Simulation summary

Compound & Symmetry & System & Method & Result & observed \\
\hline
In2RuO5 & Cc & - & r²SCAN & mass density 7.01 g/cc; signed distance to the hull of all other phases (positive above) 80 meV per atom; cohesive energy 4.69 eV/atom & - \\
Ni$_{2}$Pt$_{3}$ & P$\bar{1}$, No. 2 & - & r²SCAN & mass density 17.03 g/cc; signed distance to the hull of all other phases (positive above) 40 meV per atom; cohesive energy 5.36 eV/atom; DOS at the Fermi level 0.83 per eV per atom & - \\
FeNi3 & P4/mmm & - & r²SCAN & mass density 8.88 g/cc & - \\
InTe$_{2}$ & Cmce, No. 64 & - & r2SCAN+rVV10 & mass density 5.68 g/cc; signed distance to the hull of all other phases (positive above) 26 meV per atom; cohesive energy 2.88 eV/atom & - \\
Ca$_{3}$SbBO$_{3}$ & P6$_{3}$/mmc, No. 194 & - & r²SCAN & mass density 3.44 g/cc; signed distance to the hull of all other phases (positive above) -42 meV per atom; cohesive energy 5.53 eV/atom & - \\
Pd4Sn & I4/m & - & r²SCAN & mass density 11.47 g/cc; signed distance to the hull of all other phases (positive above) 2 meV per atom; cohesive energy 4.34 eV/atom; DOS at the Fermi level 0.44 per eV per atom & - \\
arsenic telluride & Pnma, No. 62 & NM calculation & r2SCAN+rVV10 & mass density 5.46 g/cc; cohesive energy 2.68 eV/atom & As2Te3 (C2/m): cohesive energy = 2.64 eV per atom (heats of formation); As2Te3 (monoclinic, C2/m): density = 6.25 g/cm³ \\
Ag6(TeO6)(O2) & R-3 & - & r²SCAN & mass density 7.20 g/cc; signed distance to the hull of all other phases (positive above) 42 meV per atom; cohesive energy 3.19 eV/atom & - \\